crystal  symmetry  method  cell volume per atom [Å³/atom]
Mo2AsP3  Cm  DFT (r2SCAN)  15
silver tantalum fluoride AgTaF8  Cmmm  r²SCAN+rVV10  13